We ran MACE-MPA-0 (machine-learned potential) on NiCu (Pm-3m) and found that its volume of the conventional unit cell is 22.95 Å³, its number of formula units Z is 1 and its volume per atom is 11.47 Å³.
When CSi5 (P3m1) is calculated with rSCAN, the volume of the conventional unit cell is 100.5 Å³ and the number of formula units Z is 1.
We ran DFT-r2SCAN on KAg2PSe4 (I222) and found that its volume of the unit cell (16 atoms) is 419.9 Å³.
We ran DFT-r2SCAN on Ba3ZnO4 (Amm2) and found that its unit-cell volume (Z = 2) is 349.8 Å³.
When Hg3V2O6 (P-1) is calculated with HSEsol, the unit cell volume (Z = 1) is 172.8 Å³ and the volume per atom is 15.71 Å³.
We ran DFT-r2SCAN on MgWRu2 (Fm-3m) and found that its cell volume V (Z = 4) is 232.0 Å³.
When KTl3Ce2Se6 (C2/m) is calculated with r2SCAN+rVV10, the unit-cell volume (Z = 2) is 733.7 Å³.
When Ba2PF (P4/nmm) is calculated with DFT-r2SCAN, the cell volume V (8 atoms) is 230.8 Å³.
When VMoS3Se (P3m1) is calculated with r2SCAN+D3(BJ), the cell volume V (Z = 2) is 219.2 Å³.
We ran DFT-HSE06 on KSbS2 (C2/c) and found that its conventional cell volume (16 atoms) is 486.2 Å³ and its volume per atom is 30.39 Å³.
We ran DFT-PBE on Mn5Ir4Pd11B (P4/mmm) and found that its cell volume is 306.6 Å³ and its number of atoms in the cell is 21.
We ran DFT-PBE on CsKSe (R-3m) and found that its volume of the unit cell (hexagonal axes) is 811.6 Å³ and its number of formula units Z is 6.
We ran DFT-r2SCAN on CuAl2PN4 (I-42m) and found that its cell volume V is 159.2 Å³ and its number of atoms in the cell is 16.
We ran MACE-MPA-0 (machine-learned potential) on AgCuGa2O4 (P-6m2) and found that its unit cell volume (Z = 1) is 96.10 Å³ and its volume per atom is 12.01 Å³.
When Mn6FeGaO2 (Fm-3m) is calculated with DFT-PBEsol (remark: doubtful: the run may have ended in a false, metastable or unconverged electronic or spin state), the volume of the conventional unit cell is 452.9 Å³ and the number of formula units Z is 4.
We ran DFT-PBEsol on NaAu2 (Fd-3m) (remark: doubtful) and found that its unit cell volume is 474.1 Å³, its number of formula units Z is 8 and its volume per atom is 19.75 Å³.
When CaPd2P4 (I4/mmm) is calculated with DFT-HSE06, the volume of the unit cell is 264.3 Å³ and the number of atoms in the cell is 14.
When Ba2PN3 (Cmcm) is calculated with DFT-PBE, the unit cell volume is 420.5 Å³ and the number of formula units Z is 4.
When MgNiN (P42/mmc) is calculated with DFT-PBE, the unit cell volume is 73.44 Å³ and the number of formula units Z is 2.
We ran DFT-r2SCAN on LiYSeS (R3m) and found that its cell volume V (hexagonal axes) is 261.5 Å³ and its number of atoms in the cell is 12.
We ran rev-vdW-DF2 on gallium(I) iodide (Cmcm) and found that its unit cell volume is 258.0 Å³ and its number of atoms in the cell is 8.
We ran r2SCAN+U on Sr2Ni3O6 (R-3c) and found that its unit cell volume (hexagonal axes) is 811.1 Å³, its number of atoms in the cell is 66 and its volume per atom is 12.29 Å³.
When K2BrI (P4/mmm) is calculated with CHGNet 0.3.0 (machine-learned potential), the unit-cell volume is 147.1 Å³ and the number of formula units Z is 1.
When elemental sodium (Im-3m) is calculated with vdW-DF-cx, the conventional cell volume (2 atoms) is 77.26 Å³ and the volume per atom is 38.63 Å³.